According to PBE+D3(BJ), Se in C2/m has a unit-cell volume (6 atoms) of 132.1 Å³.
According to DFT (PBE), ReMn$_{5}$H$_{3}$ in No. 157 has a unit-cell volume of 74.88 Å³, a number of formula units Z of 1 and a volume per atom of 8.320 Å³.
At the r2SCAN+rVV10 level, Na$_{2}$GeCl$_{6}$ in No. 225 shows a unit-cell volume (Z = 4) of 846.4 Å³ and a volume per atom of 23.51 Å³.
At the r2SCAN meta-GGA level, Nb$_{5}$TaC$_{3}$N$_{3}$ in No. 156 shows a unit-cell volume of 134.2 Å³, a number of atoms in the cell of 12 and a volume per atom of 11.18 Å³.
At the r2SCAN meta-GGA level, β-platinum dioxide shows a unit-cell volume of 64.32 Å³, a number of atoms in the cell of 6 and a volume per atom of 10.72 Å³.
According to SevenNet-0 (machine-learned potential), CsCo$_{2}$P$_{2}$ in No. 139 has a unit-cell volume (10 atoms) of 203.1 Å³.
According to DFT (PBEsol), Pb2HfRuO6 in I4mm has a unit-cell volume (Z = 2) of 259.4 Å³.
According to PET-MAD-S 1.6 (machine-learned potential), ZnAlAsSe in R3m has a unit-cell volume (hexagonal axes, Z = 3) of 274.0 Å³ and a volume per atom of 22.83 Å³.
According to r2SCAN meta-GGA, BeCdSn$_{2}$As$_{4}$ in No. 82 has a unit-cell volume of 401.9 Å³ and a number of formula units Z of 2.
At the PET-OMat-S (machine-learned potential) level, ordered Zr$_{0.5}$Ti$_{0.5}$Ni$_{3}$ in No. 65 shows a unit-cell volume (16 atoms) of 199.2 Å³.
At the PET-OMat-S (machine-learned potential) level, FeCo2Ni in P-6m2 shows a unit-cell volume of 43.12 Å³ and a number of atoms in the cell of 4.
According to r2SCAN+U, monoclinic CuLu₂B₄O₁₀ in P2₁/c, No. 14 has a unit-cell volume of 300.2 Å³ and a number of atoms in the cell of 34.
According to PBE+D3(BJ), NbWS$_{4}$ in No. 187 has a unit-cell volume (Z = 1) of 108.2 Å³.
According to PBE+D3(BJ), Mo$_{3}$NbS$_{8}$ in No. 187 has a unit-cell volume of 210.7 Å³ and a number of formula units Z of 1.
At the r2SCAN meta-GGA level, NaSrSb in No. 62 shows a unit-cell volume (12 atoms) of 384.6 Å³.
According to r2SCAN meta-GGA, TaFeGe in No. 189 has a unit-cell volume (9 atoms) of 129.5 Å³ and a volume per atom of 14.39 Å³.
At the r2SCAN meta-GGA level, PdPtZn$_{6}$ in No. 69 shows a unit-cell volume of 451.2 Å³, a number of atoms in the cell of 32 and a volume per atom of 14.10 Å³.
According to r2SCAN+rVV10, Mg2CoZn3 in R-3m has a unit-cell volume (hexagonal axes, 18 atoms) of 264.3 Å³ and a volume per atom of 14.68 Å³.
According to r2SCAN meta-GGA, Ca2Ag9Al8 in R-3m has a unit-cell volume (hexagonal axes) of 1045 Å³, a number of formula units Z of 3 and a volume per atom of 18.33 Å³.
According to PET-OMAD-S (machine-learned potential), HfZrTi$_{2}$O$_{8}$ in No. 6 has a unit-cell volume of 221.4 Å³ and a number of formula units Z of 1.
According to r2SCAN meta-GGA, V$_{3}$GaH$_{3}$ in No. 223 has a unit-cell volume of 123.2 Å³ and a number of formula units Z of 2.
According to DFT (PBEsol), CaLaZnNbO6 in P1 has a unit-cell volume of 122.8 Å³ and a number of atoms in the cell of 10.
According to r2SCAN meta-GGA, L12 PdAu$_{3}$ has a unit-cell volume (4 atoms) of 67.30 Å³ and a volume per atom of 16.83 Å³.
At the r2SCAN meta-GGA level, CuPdZnGa in F-43m shows a unit-cell volume of 216.9 Å³, a number of formula units Z of 4 and a volume per atom of 13.56 Å³.
At the PET-OMAD-S (machine-learned potential) level, TiIn in No. 51 shows a unit-cell volume (Z = 2) of 74.32 Å³.
According to HSE06 hybrid DFT, SrCa$_{3}$Au$_{2}$O$_{4}$Cl$_{2}$ in No. 6 has a unit-cell volume of 238.2 Å³ and a number of formula units Z of 1.
At the r2SCAN meta-GGA level, CaLa$_{2}$Cu$_{2}$O$_{6}$ in No. 107 shows a unit-cell volume of 288.0 Å³ and a number of atoms in the cell of 22.
According to DFT (PBEsol), cubic barium zirconate has a unit-cell volume of 73.07 Å³ and a number of atoms in the cell of 5.
At the r2SCAN meta-GGA level, Zn$_{3}$CdIn$_{2}$P$_{2}$N$_{8}$ in No. 1 shows a unit-cell volume of 191.5 Å³ and a number of formula units Z of 1.
At the r2SCAN meta-GGA level, W$_{2}$ReGa in No. 129 shows a unit-cell volume (Z = 2) of 121.0 Å³.
According to r2SCAN+rVV10, WO3 in P31c has a unit-cell volume of 351.4 Å³ and a number of formula units Z of 6.
At the r2SCAN meta-GGA level, Fr$_{3}$CuAg$_{2}$As$_{2}$ in No. 12 shows a unit-cell volume of 544.1 Å³, a number of atoms in the cell of 16 and a volume per atom of 34.01 Å³.